r²SCAN run on D019 WCo₃ finished: unit cell volume = 92.00 Å³, number of atoms in the cell = 8
PBEsol run on gallium aluminum arsenide Ga₅Al₃As₈ in R3m finished: unit cell volume (hexagonal axes) = 1091 Å³, number of formula units Z = 3
HSE06+D3 run on YSbBr₃Cl₃ in R3 finished: unit cell volume (hexagonal axes, Z = 3) = 741.8 Å³
r²SCAN run on chalcopyrite CuGaS2 in I-42d finished: unit cell volume (16 atoms) = 297.4 Å³